Simulation summary

We ran HSEsol on strontium lead magnesium hydride (SrPbMgH6) (space group P3m1) and found that its calculated smallest direct gap is 2.843 eV and its hole mass (harmonic mean over directions) is 0.482 m_e.
When CaYB2S6 (space group R-3) (at 1.5 GPa) is calculated with r²SCAN, the density of states within about 0.2 eV of the Fermi level is 0.696 states/eV per atom.
We ran r²SCAN on yttrium palladium germanide (Y2PdGe3) (space group Fmmm) and found that its calculated band gap is 0.00 eV. Experiment gives Y2PdGe3 (AlB2-derived hexagonal, P6/mmm) a band gap of 0 eV (a metal, no gap).
We ran r2SCAN+rVV10 on Ba2HI2Cl (space group P-4m2) and found that its electrons per atom (filled shells, Ba 5p) is 6.0, its band centre from the valence band top (filled shells, Ba 5p) is -12.16 eV, its electrons per atom (filled shells, H 1s) is 1.7, its band centre from the valence band top (filled shells, H 1s) is -0.22 eV, its electrons per atom (filled shells, I 5p) is 5.7 and its band centre from the valence band top (filled shells, I 5p) is -1.67 eV.
When electrons in Ag3SiP7 (space group P21/m) is calculated with r2SCAN+SOC (remark: The undoped crystal's own electrons and holes change the coefficient by 10 μV/K or more up to 10¹⁸ per cm³ at 600 K and up to 10¹⁹ at 900 K, and the second set's often at heavier doping and lower temperature too. Those values hang on the gap, and on giving electrons and holes the same relaxation time. r2SCAN usually makes a gap too narrow. HSE06 gives these bands a gap of 0.96 eV), the Seebeck coefficient at 600 K (doping 1e+18 per cm³) is -522 μV/K, the Seebeck coefficient at 600 K (doping 1e+19 per cm³) is -382 μV/K, the Seebeck coefficient at 600 K (doping 1e+20 per cm³) is -201 μV/K and the Seebeck coefficient at 600 K (doping 1e+21 per cm³) is -67 μV/K.
We ran r²SCAN on a (11-20) slab of strontium palladium tungsten oxide (SrPdWO6) (space group P312) (O-terminated, with O beneath) and found that its calculated gap at face is 0.54 eV.
We ran r2SCAN+rVV10 with HSE06 band edges on As substituting for Se (As_Se) in BiSe2 (bismuth diselenide) (space group C2/m) (4i position, fractional coordinates 0.42, 0, 0.04) (remark: further charges may be stable) and found that its transition level above valence band (+1/-1) is 0.49 eV and its transition level below conduction band (+1/-1) is 0.30 eV.
When tungsten aluminum boride (WAlB4) (space group Immm) is calculated with r²SCAN (remark: metallic, and in good metals electrons carry most of the heat), the bulk over shear modulus is 1.64, the longitudinal sound speed is 7.66 km/s, the transverse sound speed is 4.44 km/s, the mean sound speed is 4.93 km/s, the Debye temperature is 717 K and the minimum lattice thermal conductivity is 2.2 W/(m K).
When Sr2BN2F (space group Pnma) (at 300 K) is calculated with r²SCAN, the lattice thermal conductivity (a) is 2.7 W/(m K), the lattice thermal conductivity (b) is 4.4 W/(m K) and the lattice thermal conductivity (c) is 1.9 W/(m K).
We ran r2SCAN+SOC on Cd(OH)Cl (cadmium hydroxychloride) (space group P63mc) and found that its valence spin splitting is 0.00 meV and its conduction spin splitting is 0.00 meV.
We ran r²SCAN on Ti2FeRu (space group Fm-3m) and found that its states at the Fermi level is 0.21 per eV per atom.
When Ba4PdBi (space group C2/c) is calculated with r²SCAN, the states at the Fermi level is 0.65 per eV per atom.
We ran HSE on Ge substituting for Sc (Ge_Sc) in O-Sc glass (40 at.% Sc, balance O) (site-averaged) (remark: this method failed its lab check; a learned potential made the glass) and found that its effective correlation energy U (charge 0) is -1.37 eV.
We ran r²SCAN on the ordered Ba0.5Ca0.5Al4(113) surface (space group P4/mmm) and found that its surface energy is 0.87 J/m2.
We ran r2SCAN+SOC on Fe3Ga2 (space group R-3m) and found that its magnetic anisotropy constant is 0.31 MJ/m³, its magnetic anisotropy energy is 0.041 meV per magnetic atom, its magnetic anisotropy field is 0.56 T, its magnetic hardness parameter is 0.45, its bound on the energy product is 372 kJ/m³ and its spin magnetisation is 1.40 T.
We ran r²SCAN on TmPdIn (space group P-62m) (remark: metallic, and in good metals electrons carry most of the heat) and found that its electronic thermal conductivity by Wiedemann Franz at 300 K is 16 W/(m K), its bulk over shear modulus is 3.12, its longitudinal sound speed is 3.74 km/s, its transverse sound speed is 1.77 km/s, its mean sound speed is 1.99 km/s, its Debye temperature is 215 K and its minimum lattice thermal conductivity is 0.53 W/(m K).